DFT results

rosickyite (sulfur) by r2SCAN+rVV10 shifted to the HSE06 gap -> static refractive index n(0) 2.25, high-frequency dielectric constant 5.04, optical constant n at 589 nm 2.36, long-wavelength Δn 0.350, optical anisotropy Δn (589 nm) 0.411, Abbe number 15; vs measured: S (orthorhombic sulphur, Fddd): refractive index 2.077 (single crystal, at 589 nm, mean of the principal indices); S (α, orthorhombic, Fddd): size of the birefringence 0.287 (single crystal, at 589 nm)
CsGeAt3 in R3m by r2SCAN shifted to the HSE06 gap with spin–orbit coupling -> static refractive index n(0) 3.37, high-frequency dielectric constant 11.4, optical constant n at 589 nm 2.94, long-wavelength Δn 0.080, optical anisotropy Δn (589 nm) 0.239, optical absorption edge at 1 μm⁻¹ (direct transitions only) 0.44 eV
Cl6KNp in R-3, rhombohedral by r2SCAN+rVV10 shifted to the HSE06 gap -> static refractive index n(0) 1.89, high-frequency dielectric constant 3.56, optical constant n at 589 nm 1.96, long-wavelength Δn 0.047, optical anisotropy Δn (589 nm) 0.060, optical absorption edge at 1 μm⁻¹ (direct transitions only) 2.87 eV
AlBrTe in P21/c, monoclinic by r2SCAN+rVV10 shifted to the HSE06 gap -> static refractive index n(0) 2.23, high-frequency dielectric constant 4.96, optical constant n at 589 nm 2.34, long-wavelength Δn 0.136, optical anisotropy Δn (589 nm) 0.179, Abbe number 15
Al2AmCl8 in P2/c by r2SCAN+rVV10 shifted to the HSE06 gap -> static refractive index n(0) 1.72, high-frequency dielectric constant 2.95, optical constant n at 589 nm 1.75, long-wavelength Δn 0.026, optical anisotropy Δn (589 nm) 0.029, Abbe number 28
Rb2Zn(N3)4 in Pca21 by r2SCAN shifted to the HSE06 gap -> static refractive index n(0) 1.77, high-frequency dielectric constant 3.13, optical constant n at 589 nm 1.81, long-wavelength Δn 0.409, optical anisotropy Δn (589 nm) 0.446, Abbe number 26
AcSiS3 in P21/c by r2SCAN+rVV10 shifted to the HSE06 gap -> static refractive index n(0) 2.36, high-frequency dielectric constant 5.56, optical constant n at 589 nm 2.46, long-wavelength Δn 0.036, optical anisotropy Δn (589 nm) 0.037, Abbe number 19
CrNaSe2 in R-3m, rhombohedral by r2SCAN shifted to the HSE06 gap -> static refractive index n(0) 2.77, high-frequency dielectric constant 7.68, optical constant n at 589 nm 3.55, long-wavelength Δn 0.317, optical anisotropy Δn (589 nm) 0.657, optical absorption edge at 1 μm⁻¹ (direct transitions only) 2.07 eV
CCaCl2N2Yb in Cm, monoclinic by r2SCAN shifted to the HSE06 gap with spin–orbit coupling -> static refractive index n(0) 1.92, high-frequency dielectric constant 3.68, optical constant n at 589 nm 2.02, long-wavelength Δn 0.242, optical anisotropy Δn (589 nm) 0.265, Abbe number 6.6
Co4O9Ta2 in P-3c1, trigonal by r2SCAN+U shifted to the HSE06 gap -> static refractive index n(0) 2.11, high-frequency dielectric constant 4.46, optical constant n at 589 nm 2.17, long-wavelength Δn 0.081, optical anisotropy Δn (589 nm) 0.089, Abbe number 28
K2SnSrTe4 in I-42m, tetragonal by r2SCAN+rVV10 shifted to the HSE06 gap -> static refractive index n(0) 2.54, high-frequency dielectric constant 6.47, optical constant n at 589 nm 2.95, long-wavelength Δn 0.072, optical anisotropy Δn (589 nm) 0.071, optical absorption edge at 1 μm⁻¹ (direct transitions only) 2.32 eV
AuK2OTl in P21/m, monoclinic by r2SCAN+rVV10 shifted to the HSE06 gap -> static refractive index n(0) 3.08, high-frequency dielectric constant 9.46, long-wavelength Δn 1.069, optical anisotropy Δn (589 nm) 1.251, optical absorption edge at 1 μm⁻¹ (direct transitions only) 1.01 eV
Zn4Se3S in P-43m by r2SCAN shifted to the HSE06 gap -> static refractive index n(0) 2.42, high-frequency dielectric constant 5.85, optical constant n at 589 nm 2.56, optical absorption edge at 1 μm⁻¹ (direct transitions only) 2.61 eV, computed absorption onset relative to the band gap 0.02 eV, optical absorption edge at 10 μm⁻¹ (direct transitions only) 3.89 eV
InK3O8V2 in P-3m1, trigonal by r2SCAN shifted to the HSE06 gap -> static refractive index n(0) 1.84, high-frequency dielectric constant 3.38, optical constant n at 589 nm 1.88, long-wavelength Δn 0.075, optical anisotropy Δn (589 nm) 0.080, Abbe number 30
Se4SrY2 in Pnma, orthorhombic by r2SCAN+rVV10 shifted to the HSE06 gap -> static refractive index n(0) 2.48, high-frequency dielectric constant 6.15, optical constant n at 589 nm 2.66, long-wavelength Δn 0.047, optical anisotropy Δn (589 nm) 0.063, optical absorption edge at 1 μm⁻¹ (direct transitions only) 2.93 eV
Ca2LiN4Tc in Pmn21, orthorhombic by r2SCAN shifted to the HSE06 gap -> static refractive index n(0) 2.35, high-frequency dielectric constant 5.51, optical constant n at 589 nm 2.51, long-wavelength Δn 0.082, optical anisotropy Δn (589 nm) 0.113, Abbe number 10